Simulation summary

K2Cr2UTe6 [C2/m] was studied in r2SCAN+rVV10, where its net magnetization equals 0.26 T.